Computed values

| crystal | space group | method | conventional cell volume (8 atoms) [Å³] | volume per atom [Å³] |
|---|---|---|---|---|
| InN2SnZr4 | P-6m2 | PET-OMat-S (machine-learned potential) | 140.5 | 17.56 |